First-principles data

STe5Ti4 (C2/m, monoclinic) was studied in r2SCAN, where its nearest neighbours (Ti–S) equals 2.34 Å and its nearest neighbours (Ti–Te) equals 2.73 Å.
Within r2SCAN, TiTaNi2Al4 intermetallic (Pmm2, orthorhombic) is found to have a formation energy of -0.32 eV per atom.
Within r2SCAN, the 99Ru Mössbauer spectrum of Sr2RuGa3 (P63/mmc) is found to have an isomer shift against Ru metal (Ru) of -0.39 mm/s, a quadrupole coupling (Ru) of -0.49 mm/s, a field gradient Vzz (Ru) of -6.29 ×10²¹ V/m² and a field gradient's asymmetry (Ru) of 0.00.
Within r2SCAN+rVV10, B2S5Sr2 (P1, triclinic) is found to have a bulk modulus of 27 GPa.
indium gallium nitride (InGa4N5) (R3m, rhombohedral) was studied in r2SCAN, where its hole mass (harmonic mean over directions) equals 0.482 m_e.
Within r2SCAN, calcium magnesium silver antimonide (CaMgAg2Sb2) (Pm, monoclinic) is found to have a resistivity times mean free path along worst axis of 366 ×10⁻¹⁶ Ω m².
Within PBEsol, Ge4P5N3 (R3) (on the lattice of Sn4P5N3) is found to have a density of states within about 0.4 eV of the Fermi level of 0.327 states/eV per atom.
GeSSe (Pmmn, orthorhombic) (4/4 superlattice) was studied in LDA, where its calculated band gap equals 0.00 eV.
Within r2SCAN, LaAu2AlGe (P4/nmm) is found to have a mean Bader charge (La) of 1.62 e, a mean Bader charge (Au) of -1.63 e, a mean Bader charge (Al) of 1.69 e and a mean Bader charge (Ge) of -0.04 e.
Within r2SCAN, YNiCu11 (C2/m) is found to have a resistivity times mean free path along worst axis of 15.2 ×10⁻¹⁶ Ω m².
Within r2SCAN+rVV10, a-Si0.859C0.141:H (22 at.% H, 1.996 g/cc) (remark: a learned potential made the glass) is found to have a Young's modulus of 82.864 GPa, a mean bond length of 2.274 Å, a formation energy of 0.222 eV/atom and a pressure of -1.792 GPa.
MgGeAs2(110) [I-42d] deposited on CdGeAs2(110) [I-42d] was studied in r2SCAN+rVV10 with dielectric-dependent hybrid r2SCAN band edges (remark: not checked against measurements), where its valence offset (film less substrate) equals -0.41 eV and its conduction offset (film less substrate) equals 0.82 eV.
Within WC, a (101)-oriented surface of barium aluminum telluride (BaAl2Te4) (P4/nbm, tetragonal) (t_film = 10.5 Å) (remark: doubtful: it includes the strain energy of another functional's geometry) is found to have a surface energy of 0.51 J/m².
Ge6N11Y3 (P4bm, tetragonal) was studied in r2SCANh (remark: without LO-TO splitting), where its highest zone-center phonon frequency equals 1053 cm⁻¹.
Within r2SCAN, NaMoO3(IO3) (P21) is found to have a distance to the next valence band of 0.23 eV.
N2OTi2 (P1, triclinic) was studied in r2SCAN, where its distance to the next valence band equals 0.12 eV.
A (110)-oriented surface of FeCo2 intermetallic (C2/m, monoclinic) (t_film = 10.2 Å) was studied in EAM (force field), where its surface energy equals 2.08 J/m².
Within HSE06 + SOC, In0.25Ga0.75P0.6875Sb0.3125/GaAs0.625Sb0.375 on GaAs0.625Sb0.375(001) is found to have an electron barrier from the first layer into the second of -0.196 eV, a hole barrier from the first layer into the second of -0.160 eV, a calculated first layer's gap of 1.12 eV and a calculated second layer's gap of 0.766 eV.
Within r2SCAN, Ta2CrOs intermetallic (Fm-3m, cubic) is found to have a shear modulus of 131 GPa and a Young's modulus of 339 GPa.
Ti2AuZn intermetallic (P4/mmm, tetragonal) was studied in r2SCAN, where its elastic constant (C11) equals 171 GPa, its elastic constant (C12) equals 109 GPa, its elastic constant (C13) equals 114 GPa, its elastic constant (C33) equals 196 GPa, its elastic constant (C44) equals 95.2 GPa and its elastic constant (C66) equals 71.5 GPa.
Within r2SCAN+rVV10, rubidium potassium neptunium telluride (Rb3KNp2Te6) (C2/m, monoclinic) is found to have an electron density of states mass of 11 m_e, an effective density of conduction states at 300 K of 9.6e+20 per cm³, a distance to the next conduction band of its spin of 0.09 eV, a hole mass of 1.4 m_e, a hole density of states mass of 2.7 m_e and an effective density of valence states at 300 K of 1.1e+20 per cm³.
silver nickel fluoride (AgNiF3) (R-3c, rhombohedral) was studied in r2SCAN+U, where its mean electron effective mass equals 0.47 electron masses.
Within r2SCAN, scandium hafnium gold nitride (ScHf2AuN) (P4/mmm, tetragonal) is found to have a shear modulus of 108 GPa, a Young's modulus of 268 GPa, a Poisson ratio of 0.24, a density of 12.2 g/cm³, a hydrostatic bulk modulus of 169 GPa and a universal anisotropy index of 0.13.
Within r2SCAN+U, magnesium iron tantalum oxide (Mg2FeTa2O8) (C2/c, monoclinic) is found to have an elastic constant (C11) of 226 GPa, an elastic constant (C12) of 102 GPa, an elastic constant (C13) of 98.9 GPa, an elastic constant (C22) of 234 GPa, an elastic constant (C23) of 106 GPa and an elastic constant (C33) of 283 GPa.
zinc aluminum tin oxide (ZnAl2SnO6) (R3, rhombohedral) was studied in LDA, where its calculated band gap equals 2.68 eV.
strontium chromium vanadium oxide (Sr2CrVO6) (Fm-3m, cubic) (at 600 kelvin) was studied in r2SCAN+U, where its median free path (heat carriers) equals 3.6 nm, its median speed (heat carriers) equals 4.1 km/s and its median lifetime (heat carriers) equals 1.5 ps.
Within r2SCAN, CaSc2Zr3N6 (C2/m) (remark: metallic, and in good metals electrons carry most of the heat) is found to have a bulk over shear modulus of 1.33, a longitudinal sound speed of 8.80 km/s, a transverse sound speed of 5.39 km/s, a mean sound speed of 5.95 km/s, a Debye temperature of 770 K and a minimum lattice thermal conductivity of 2.1 W/(m K).
Within EAM (force field), MoNi5 intermetallic (Cmmm, orthorhombic) is found to have a shear modulus (Hill average) of 53.87 GPa, a Young's modulus (Hill average) of 145.4 GPa, a Poisson's ratio (Hill average) of 0.350, a longitudinal speed of sound in a polycrystal of 4.985 km/s, a transverse speed of sound in a polycrystal of 2.395 km/s and an elastic Debye temperature of 355.4 K.
Within r2SCAN+rVV10 with HSE06 band edges, Li at the Mg position in BaCaMgPSb (Cmc2_1, orthorhombic) (growth conditions most conducive to defect formation) is found to have a formation energy with Fermi level at valence band top (charge 0) of 1.05 eV and a formation energy with Fermi level at valence band top (charge -1) of 1.09 eV.
Sr5As2P6 (C2/m) (at 600 K) was studied in r2SCAN+rVV10, where its frequency below which heat is carried (50%) equals 42 cm-1 and its frequency below which heat is carried (90%) equals 113 cm-1.
(NH4)2Pd(C2O4)2·2H2O (P21/c) was studied in r2SCAN+rVV10 shifted to the HSE06 gap, where its onset of direct absorption at 1 per μm equals 4.74 eV, its calculated onset above band gap equals 0.38 eV, its onset of direct absorption at 10 per μm equals 4.96 eV, its direct absorption at 589 nm equals 0.00 per μm and its efficiency of an ideal solar cell 0.5 μm thick by direct absorption equals 0.0 %.
Within SevenNet-0 (machine-learned potential), Ge2SSe2Sn2Te (Cm, monoclinic) (remark: doubtful: it relaxed to a cell whose proportions differ from the given one's by over 8%) is found to have a formation energy of -0.30 eV per atom.